Calculated properties

At the r2SCAN meta-GGA level, the Gd-Pd-Al compound GdPd$_2$Al (Pnma) (remark: the magnetic order is undecided) shows a total spin moment of 7.38 μB per formula unit.
At the HSE06 hybrid DFT level, La2Mn6Rh7TiO24 (P1) shows a total spin moment per formula unit of 1.00 μB.
At the r2SCAN meta-GGA level, the cobalt vanadium oxide CoV$_2$O$_6$ (P4$_2$/mnm) shows a net moment of 1.00 μB/formula unit.
According to DFT-LDA, the lanthanum cobalt tin oxide La$_2$CoSnO$_6$ (Fm$\bar{3}$m) has a magnetic moment of 0.12 μB/formula unit.